First-principles data

crystal & space group & theory & result \\
\hline
Ne & No. 225 & r2SCAN + spin-orbit coupling & valence split off energy 0.11 eV; valence spin splitting 0.00 meV; valence spin splitting coefficient α 0.00 eV Å; conduction spin splitting 0.00 meV; conduction spin splitting coefficient α 0.00 eV Å \\
K6Cl5F & No. 12 & r2SCAN + spin-orbit coupling & valence split off energy 0.11 eV; valence spin splitting 0.00 meV; valence spin splitting coefficient α 0.00 eV Å; conduction spin splitting 0.00 meV; conduction spin splitting coefficient α 0.00 eV Å \\
AgCd2InSe4 & I-42m & r2SCAN + spin-orbit coupling & valence split off energy 0.25 eV; valence spin splitting 4 meV; valence spin splitting coefficient α 0.19 eV Å; conduction spin splitting 0.00 meV \\
Cs2RbSeF & P4/mmm & r2SCAN + spin-orbit coupling & valence split off energy 0.31 eV; valence spin splitting 0.00 meV; valence spin splitting coefficient α 0.00 eV Å; conduction spin splitting 0.00 meV; conduction spin splitting coefficient α 0.00 eV Å \\